| compound | symmetry | functional | result |
|---|---|---|---|
| Mg4In4Ga | I4/mmm | DFT-r2SCAN | mean Bader charge (Mg) 1.07 e; mean Bader charge (In) -0.90 e; mean Bader charge (Ga) -0.67 e |
| IrNaRbCl6 | P312, #149 | r²SCAN+rVV10 | mean Bader charge (Rb) 0.89 e; mean Bader charge (Na) 0.88 e; mean Bader charge (Ir) 1.29 e; mean Bader charge (Cl) -0.51 e |
| AlHg2TlCl4 | P1, #1 | r²SCAN+rVV10 | mean Bader charge (Tl) 0.72 e; mean Bader charge (Hg) 0.05 e; mean Bader charge (Al) 2.46 e; mean Bader charge (Cl) -0.82 e |
| CrRh5Zn4 | P4/mmm | DFT-r2SCAN | mean Bader charge (Cr) 0.99 e; mean Bader charge (Rh) -0.56 e; mean Bader charge (Zn) 0.45 e |
| SbH | C2/m, #12 | r²SCAN+rVV10 | mean Bader charge (Sb) 0.01 e; mean Bader charge (H) -0.01 e |
| Cu5Sc4Y | P4/mmm, #123 | DFT-r2SCAN | mean Bader charge (Y) 1.47 e; mean Bader charge (Sc) 1.49 e; mean Bader charge (Cu) -1.49 e |
| Zn6Au2Pd | C2/m, #12 | DFT-r2SCAN | mean Bader charge (Pd) -0.67 e; mean Bader charge (Au) -0.68 e; mean Bader charge (Zn) 0.34 e |
| Ti5Si2P | I4/mcm, #140 | DFT-r2SCAN | mean Bader charge (Ti) 1.06 e; mean Bader charge (Si) -1.66 e; mean Bader charge (P) -1.96 e |
| La3Pd3Ga | C2/m | DFT-r2SCAN | mean Bader charge (La) 1.38 e; mean Bader charge (Pd) -1.32 e; mean Bader charge (Ga) -0.18 e |
| Pu2CoZnO8 | Cmmm, #65 | r²SCAN+U | mean Bader charge (Zn) 1.43 e; mean Bader charge (Co) 1.49 e; mean Bader charge (Pu) 2.71 e; mean Bader charge (O) -1.04 e |
| NbTi2P2 | P4/mbm, #127 | DFT-r2SCAN | mean Bader charge (Ti) 1.31 e; mean Bader charge (Nb) 0.52 e; mean Bader charge (P) -1.58 e |
| C10H11N3O | Cc, #9 | r²SCAN+rVV10 | mean Bader charge (C) 0.30 e; mean Bader charge (H) 0.11 e; mean Bader charge (O) -1.22 e; mean Bader charge (N) -1.00 e |
| Ni2Mn3SbP6O24 | P1, #1 | r²SCAN+U | mean Bader charge (Ni) 1.46 e; mean Bader charge (Mn) 1.98 e; mean Bader charge (Sb) 3.25 e; mean Bader charge (P) 3.90 e; mean Bader charge (O) -1.48 e |
| Zr3ScF15 | R-3c, #167 | DFT-r2SCAN | mean Bader charge (Sc) 2.29 e; mean Bader charge (Zr) 2.95 e; mean Bader charge (F) -0.74 e |
| TlAlV2O8 | C2/m | DFT-r2SCAN | mean Bader charge (Tl) 1.75 e; mean Bader charge (Al) 2.60 e; mean Bader charge (V) 2.28 e; mean Bader charge (O) -1.11 e |
| LaMnNiSi2 | I-4m2 | DFT-r2SCAN | mean Bader charge (La) 1.49 e; mean Bader charge (Mn) 0.42 e; mean Bader charge (Ni) -0.44 e; mean Bader charge (Si) -0.73 e |
| Ba3SrCa4 | I4/mmm | DFT-r2SCAN | mean Bader charge (Ba) 0.59 e; mean Bader charge (Sr) 0.75 e; mean Bader charge (Ca) -0.63 e |
| BaCaCu2Zn2 | P-3m1 | DFT-r2SCAN | mean Bader charge (Ba) 1.19 e; mean Bader charge (Ca) 1.34 e; mean Bader charge (Cu) -0.77 e; mean Bader charge (Zn) -0.49 e |
| Ta2Cs3S11 | P21/c, #14 | r²SCAN+rVV10 | mean Bader charge (Cs) 0.84 e; mean Bader charge (Ta) 2.09 e; mean Bader charge (S) -0.61 e |
| Au2InBi | R-3m | DFT-r2SCAN | mean Bader charge (Au) -0.69 e; mean Bader charge (In) 0.76 e; mean Bader charge (Bi) 0.62 e |
| BaBS3 | P1, #1 | r²SCAN+rVV10 | mean Bader charge (Ba) 1.52 e; mean Bader charge (B) 1.74 e; mean Bader charge (S) -1.09 e |
| PtV2Te6 | C2/m | r²SCAN+rVV10 | mean Bader charge (Pt) -0.43 e; mean Bader charge (V) 1.11 e; mean Bader charge (Te) -0.30 e |
| InMgSc2 | Cmcm, #63 | DFT-r2SCAN | mean Bader charge (Sc) 1.16 e; mean Bader charge (Mg) 0.42 e; mean Bader charge (In) -2.73 e |
| GaAuSc2 | P4/mmm, #123 | DFT-r2SCAN | mean Bader charge (Sc) 1.54 e; mean Bader charge (Au) -1.66 e; mean Bader charge (Ga) -1.41 e |
| MoRb2Cl2F4 | C2/m, #12 | r²SCAN+U | mean Bader charge (Rb) 0.90 e; mean Bader charge (Mo) 2.47 e; mean Bader charge (Cl) -0.69 e; mean Bader charge (F) -0.72 e |
| Au6ScY | Pmm2, #25 | DFT-r2SCAN | mean Bader charge (Y) 1.85 e; mean Bader charge (Sc) 1.73 e; mean Bader charge (Au) -0.60 e |
| IrCoHf | Imma, #74 | DFT-r2SCAN | mean Bader charge (Hf) 1.65 e; mean Bader charge (Co) -0.11 e; mean Bader charge (Ir) -1.54 e |
| Co2FeSc8 | C2/m, #12 | DFT-r2SCAN | mean Bader charge (Sc) 1.17 e; mean Bader charge (Fe) -3.36 e; mean Bader charge (Co) -3.01 e |
| C12H14ClN5O4 | P-1, #2 | r²SCAN+rVV10 | mean Bader charge (C) 0.79 e; mean Bader charge (H) 0.14 e; mean Bader charge (O) -1.19 e; mean Bader charge (N) -1.29 e; mean Bader charge (Cl) -0.22 e |
| BaMgPdGa2 | Imm2 | DFT-r2SCAN | mean Bader charge (Ba) 1.21 e; mean Bader charge (Mg) 1.44 e; mean Bader charge (Pd) -1.36 e; mean Bader charge (Ga) -0.65 e |
| ZrRb2Si2O7 | P21/m, #11 | DFT-r2SCAN | mean Bader charge (Rb) 0.87 e; mean Bader charge (Zr) 2.78 e; mean Bader charge (Si) 3.32 e; mean Bader charge (O) -1.59 e |
| K2Pb2SeS2 | C2/m | r²SCAN+rVV10 | mean Bader charge (K) 0.81 e; mean Bader charge (Pb) 0.87 e; mean Bader charge (Se) -1.17 e; mean Bader charge (S) -1.09 e |